First-principles data

At the r2SCAN+rVV10 level, CdBiSb (space group #12) shows a states at the Fermi level of 0.39 per eV per atom.

According to r2SCAN+rVV10, GdFe(CN)₆·4H₂O (space group #63) has a gap slope with pressure of -48.4 meV/GPa, a calculated gap slope with log volume of 1.83 eV, a calculated least direct gap slope with log volume of 2.35 eV, a log moment slope with log volume of 0.01 and a hydrostatic bulk modulus of 37.7 GPa.

According to r2SCAN+SOC, MoFeNi₂ (space group #119) has a spin magnetisation of 0.26 T.

At the GGA-PBEsol level, La2RuIrP2O2 (space group P-4m2) shows a density of states within about 0.4 eV of the Fermi level of 0.176 states/eV per atom.

According to r2SCAN+rVV10, Mo2Zn9Ga3 (space group P-3m1) has a density of 7.52 g/cm³, an energy above competing phases of -28 meV/atom, a cohesive energy of 2.70 eV/atom and a states at Fermi level of 0.24 per eV per atom.

According to r2SCAN+rVV10, a K₂PdCl₆(111) (Fm-3m)/MoTe₂(0001) (P6₃/mmc) junction has a work of separation of 0.29 J/m², a shortest distance across of 3.71 Å and an interface dipole of 0.98 eV.

At the r2SCAN meta-GGA level, W5NiIr6 (space group Immm) shows a field gradient Vzz (Ni) of -2.14 ×10²¹ V/m², a field gradient's asymmetry (Ni) of 0.02, a quadrupole coupling size (Ni) of 8.37 MHz and a highest NQR line (Ni) of 4.18 MHz.

At the PET-OMat-S (machine-learned potential) level, GaAl₆P₄As₃ (space group #160) (ε_biax = -1% in the (11-20) plane) shows a volume of 22 Å³/atom.

At the AM05 level, La5Au (space group P4/mmm) shows a density of states within about 0.4 eV of the Fermi level of 1.335 states/eV per atom.

At the r2SCAN+rVV10 level, Hg3SiSe2F6 (space group P-3m1) shows a hole mass (in the ab plane) of 2.2 m_e and a hole mass (along c) of 7.9 m_e.

At the HSE06+SOC level, LaYZn₂As₂O₂ (space group #99) shows a undoped Seebeck coefficient (900 K) of -178 μV/K.

According to r2SCAN meta-GGA, Ag7ZnF12 (space group R-3) has an elastic constant (C11) of 35.9 GPa, an elastic constant (C12) of 17.3 GPa, an elastic constant (C13) of 16.1 GPa, an elastic constant (C33) of 30.0 GPa, an elastic constant (C44) of 6.6 GPa and an elastic constant (C14) of 0.9 GPa.